r2SCAN run on Ga₃Pt₄Sc₂ (No. 12) finished: hull distance = 96 meV per atom, cohesive energy Ec = 5.35 eV/atom, density of states at the Fermi energy = 0.26 per eV per atom, band-structure Sommerfeld coefficient γ_band = 5.40 mJ/(mol K²), mass density = 11.76 g/cc, ΔEf with SOC = -0.954 eV/atom
PBEsol+DMFT run on SnIn₂Rh₂ (No. 164), -1.5% (0001) biaxial strain finished: Sommerfeld coefficient γ = 5.020 mJ/(mol K²)
PBEsol+DMFT run on Ti₄N (No. 65) finished: Sommerfeld coefficient γ = 8.745 mJ/(mol K²)
r2SCAN run on AuRu₂CoLa₆ (No. 146) finished: hull distance = 128 meV per atom, cohesive energy Ec = 4.70 eV/atom, density of states at the Fermi energy = 0.55 per eV per atom, band-structure Sommerfeld coefficient γ_band = 12.9 mJ/(mol K²), mass density = 7.30 g/cc, ΔEf with SOC = -0.271 eV/atom